DFT results

[r2SCAN] Ge₂LaPt in Immm: net magnetization = 0.00 Bohr magnetons per atom
[r2SCAN] Mg2TaN3 in Cmcm: net magnetization = 0.00 Bohr magnetons per atom
[r2SCAN] Sc2V4Al3C3 in C2/c: mean atoms-in-molecules (AIM) charge on Sc = 1.60 e, mean atoms-in-molecules (AIM) charge on V = 1.07 e, mean atoms-in-molecules (AIM) charge on Al = -0.64 e, mean atoms-in-molecules (AIM) charge on C = -1.86 e
[r2SCAN+rVV10 with HSE06 band edges] Br₆CaLiY in P3̄1c, Na-on-Ca substitution (remark: further charges may be stable): zero-phonon line energy E_ZPL for capture of an electron by the defect with charge 0 = 4.13 eV, relaxation energy for electron capture in charge state 0 = 1.20 eV, mean phonon energy Eph for capture of an electron by the 0 charge state = 20 meV, lower bound on the HR factor for electron capture at charge 0 = 59.1, classical barrier for nonradiative electron capture in the 0 charge state = 1.77 eV, emission maximum assuming radiative electron capture by a center of charge 0 = 2.92 eV
[r2SCAN+rVV10] (100)-oriented BaCaP₂Zn surface in Cmc2₁, top layer BaCaP2Zn, then BaCaP2Zn: out-of-plane displacement of outer calcium atoms (positive away from the slab centre) = -0.22 Å, out-of-plane displacement of outer barium atoms (positive away from the slab centre) = 0.11 Å, out-of-plane displacement of outer zinc atoms (positive away from the slab centre) = -0.24 Å
[r2SCAN] Al₄MnNi₃ in P4/mmm: λ_dip (reflectance) = 510 nm, reflectance at the local minimum of the reflection spectrum = 41 %
[r2SCAN] Se₂SnTi in R3̄m: dNN(Ti–Se) = 2.55 Å, dNN(Sn–Se) = 2.95 Å
[HSE06 + spin-orbit coupling] C₅H₁₂CuIN₂S in P1̄, hole carriers: thermoelectric power at 900 K and a carrier density of 1e+18 cm⁻³ = 778 μV K⁻¹, thermoelectric power at 900 K and a carrier density of 1e+19 cm⁻³ = 579 μV K⁻¹, thermoelectric power at 900 K and a carrier density of 1e+20 cm⁻³ = 381 μV K⁻¹, thermoelectric power at 900 K and a carrier density of 1e+21 cm⁻³ = 179 μV K⁻¹
[r2SCAN + spin-orbit coupling] rock salt scandium monoarsenide, hole carriers (remark: The undoped crystal's own electrons and holes change the coefficient by 10 μV/K or more up to 10²¹ per cm³ at 300 K, up to 10²¹ at 600 K and up to 10²¹ at 900 K, and the second set's often at heavier doping and lower temperature too. Those values, of which some even have their sign reversed, hang on the overlap, and on giving electrons and holes the same relaxation time. r2SCAN can close a real gap. HSE06 gives these bands no gap): thermoelectric power at 900 K and a carrier density of 1e+18 cm⁻³ = -14 μV K⁻¹, thermoelectric power at 900 K and a carrier density of 1e+19 cm⁻³ = -13 μV K⁻¹, thermoelectric power at 900 K and a carrier density of 1e+20 cm⁻³ = -12 μV K⁻¹, thermoelectric power at 900 K and a carrier density of 1e+21 cm⁻³ = 2 μV K⁻¹
[HSE06] (110)-oriented Ir₃Si₇ surface in Im3̄m, top layer a half-occupied layer of Si, then IrSi, from the bulk band edges: conduction band minimum below the vacuum level = 3.95 eV
[r2SCAN+rVV10 with HSE06 band edges] chalcopyrite MgSnAs2 in I-42d, Sn on As's site: unpaired-spin count for q = +1 = 0.00, unpaired-spin count for q = 0 = 1, unpaired-spin count for q = -1 = 0.00
[B3LYP] IInO₆Pb in P312: volume per atom = 15.5 A^3/atom
[a dielectric-dependent hybrid + spin-orbit coupling] junction between KNbO₃ and Sr₀.₅Pb₀.₅TiO₃ grown on PrScO₃(001): VBM of KNbO₃ relative to Sr₀.₅Pb₀.₅TiO₃ = -0.732 eV, calculated Eg(KNbO₃) = 2.821 eV, calculated Eg(Sr₀.₅Pb₀.₅TiO₃) = 2.640 eV
[EAM (force field)] TaW₇ in Immm: volume per atom = 16.1 A^3/atom
[r2SCAN] Ca₂O₅PdSr in Immm: E_f = -2.30 eV atom⁻¹
[r2SCAN] CuGa₅O₈ in F4̄3m, interstitial Fe atom (remark: with the framework broken): binding energy of an extra iron atom to the host lattice = -3.37 eV